Calculated properties

| formula | theory | remark | result |
|---|---|---|---|
| junction between AlP0.8125Sb0.1875 and AlP, coherently strained to (110)-oriented AlP0.8125Sb0.1875 | HSE06+SOC | - | ΔEc (AlP relative to AlP0.8125Sb0.1875) -0.0147 eV; ΔEv (AlP0.8125Sb0.1875 relative to AlP) 0.522 eV; computed bandgap of AlP0.8125Sb0.1875 1.60 eV; computed bandgap of AlP 2.11 eV |
| junction between GaSb and In0.75Ga0.25As0.375Sb0.625, coherently strained to (110)-oriented GaSb | HSE06+SOC | - | ΔEc (In0.75Ga0.25As0.375Sb0.625 relative to GaSb) -0.474 eV; computed bandgap of GaSb 0.593 eV |
| junction between BaZrO3 and SrZr0.5Ti0.5O3, coherently strained to (001)-oriented PbHfO3 | a dielectric-dependent hybrid+SOC | this method failed a lab check: barrier for electrons | ΔEc (SrZr0.5Ti0.5O3 relative to BaZrO3) -0.629 eV |
| junction between AgTa0.5Nb0.5O3 and LaAl0.75Y0.25O3, coherently strained to (001)-oriented LaAl0.75Y0.25O3 | a dielectric-dependent hybrid+SOC | this method failed a lab check: barrier for electrons | ΔEc (LaAl0.75Y0.25O3 relative to AgTa0.5Nb0.5O3) 2.972 eV |
| junction between Si0.78125Ge0.21875 and Ge, coherently strained to (001)-oriented Ge | HSE06+SOC | - | ΔEc (Ge relative to Si0.78125Ge0.21875) 0.592 eV; ΔEv (Si0.78125Ge0.21875 relative to Ge) -0.415 eV; computed bandgap of Si0.78125Ge0.21875 0.539 eV; computed bandgap of Ge 0.716 eV |
| junction between In0.4375Ga0.5625P and Al0.9375Ga0.0625As, coherently strained to (110)-oriented GaAs | HSE06+SOC | - | ΔEc (Al0.9375Ga0.0625As relative to In0.4375Ga0.5625P) -0.025 eV; ΔEv (In0.4375Ga0.5625P relative to Al0.9375Ga0.0625As) 0.048 eV; computed bandgap of In0.4375Ga0.5625P 1.942 eV; computed bandgap of Al0.9375Ga0.0625As 1.964 eV |
| AlAs0.875Sb0.125/In0.8125Al0.1875As0.8125Sb0.1875 on InP(001) | HSE06+SOC | - | ΔEc (In0.8125Al0.1875As0.8125Sb0.1875 relative to AlAs0.875Sb0.125) -0.566 eV; ΔEv (AlAs0.875Sb0.125 relative to In0.8125Al0.1875As0.8125Sb0.1875) -0.479 eV; computed bandgap of AlAs0.875Sb0.125 1.54 eV; computed bandgap of In0.8125Al0.1875As0.8125Sb0.1875 0.492 eV |
| Ge/AlAs0.8125P0.125Sb0.0625 on Ge(110) | HSE06+SOC | this method failed a lab check: barrier for electrons | ΔEc (AlAs0.8125P0.125Sb0.0625 relative to Ge) -0.058 eV |